| compound | symmetry | case | method | result |
|---|---|---|---|---|
| Y₃O₃Se | R-3 | evaluated at temperature T = 300 K | DFT-r2SCAN | ω at 50% κ_ph accumulation 70 cm^-1; ω at 90% κ_ph accumulation 134 cm^-1 |
| Pd2Pt3Cu | C2/c | - | DFT-r2SCAN | ε_2 at 3 eV excluding the intraband (Drude) term 10; ε_2 at 5 eV excluding the intraband (Drude) term 4.4 |